Simulation summary

r2SCAN meta-GGA gives monoclinic Sn<sub>4</sub>Pd<sub>2</sub>La<sub>3</sub> in C2/m, No. 12 a unit cell volume (18 atoms) of 493.6 Å³.

r²SCAN+rVV10 predicts that tetragonal WTa<sub>2</sub>Se in P4/nmm, No. 129 has a unit cell volume (Z = 2) of 144.3 Å³.